Calculated properties

Y4PdZn (F-43m) / r2SCAN / colour CIELAB (L*): 80 / colour CIELAB (a*): -2 / colour CIELAB (b*): -3 / colour CIELAB (C*): 4
ZrPtCu (I4mm) / r2SCAN / colour CIELAB (L*): 73 / colour CIELAB (a*): -1 / colour CIELAB (b*): 6 / colour CIELAB (C*): 6
Sc5Zn4Ga (P4/mmm) / r2SCAN / colour CIELAB (L*): 77 / colour CIELAB (a*): 1 / colour CIELAB (b*): 3 / colour CIELAB (C*): 4
Ca2Rh2Sn3 (C2/m, monoclinic) / r2SCAN / colour CIELAB (L*): 74 / colour CIELAB (a*): 0.00 / colour CIELAB (b*): 1 / colour CIELAB (C*): 1
Li2Ba3PaO6 (P-3m1) / r2SCAN / colour CIELAB (L*): 37 / colour CIELAB (a*): -1 / colour CIELAB (b*): -6 / colour CIELAB (C*): 6
La3Pt2Sn3 (Cmcm, orthorhombic) / r2SCAN / colour CIELAB (L*): 75 / colour CIELAB (a*): 0.00 / colour CIELAB (b*): 3 / colour CIELAB (C*): 3
Y2Ni5C3 (P4/mbm, tetragonal) / r2SCAN / colour CIELAB (L*): 73 / colour CIELAB (a*): 4 / colour CIELAB (b*): 5 / colour CIELAB (C*): 6
CuIn4SbS8 (R3m, rhombohedral) / r2SCAN / colour CIELAB (L*): 63 / colour CIELAB (a*): -2 / colour CIELAB (b*): 2 / colour CIELAB (C*): 3
Y3Au4Zn2 (Amm2, orthorhombic) / r2SCAN / colour CIELAB (L*): 80 / colour CIELAB (a*): -9 / colour CIELAB (b*): 1 / colour CIELAB (C*): 9
RbYCuSe3 (P21/m, monoclinic) / r2SCAN+rVV10 / colour CIELAB (L*): 42 / colour CIELAB (a*): 8 / colour CIELAB (b*): -11 / colour CIELAB (C*): 14
BaAu4Ge3 (P4/mmm, tetragonal) / r2SCAN / colour CIELAB (L*): 78 / colour CIELAB (a*): 1 / colour CIELAB (b*): -2 / colour CIELAB (C*): 2
SrPtZnAl (R3m, rhombohedral) / r2SCAN / colour CIELAB (L*): 83 / colour CIELAB (a*): 2 / colour CIELAB (b*): 12 / colour CIELAB (C*): 12
BaMg3Al (P21/m, monoclinic) / r2SCAN / colour CIELAB (L*): 85 / colour CIELAB (a*): 0.00 / colour CIELAB (b*): -2 / colour CIELAB (C*): 2
La3Pt2Zn2Ge4 (Immm) / r2SCAN / colour CIELAB (L*): 75 / colour CIELAB (a*): -4 / colour CIELAB (b*): -1 / colour CIELAB (C*): 4
YPd8Ga4 (I4/mmm, tetragonal) / r2SCAN / colour CIELAB (L*): 79 / colour CIELAB (a*): 2 / colour CIELAB (b*): 1 / colour CIELAB (C*): 2
Y3Mg2RhIr2Sn (Amm2) / r2SCAN / colour CIELAB (L*): 77 / colour CIELAB (a*): 2 / colour CIELAB (b*): -5 / colour CIELAB (C*): 5